crystal  space group  method  onset of direct absorption at 1 per μm [eV]  theoretical onset above band gap [eV]  onset of direct absorption at 10 per μm [eV]  direct absorption at 589 nm [per μm]  efficiency of an ideal solar cell 0.5 μm thick by direct absorption [%]
Fr3HSe2O8  Cm  r2SCAN shifted to the HSE06 gap  6.32  0.86  7.09  0.00  0.0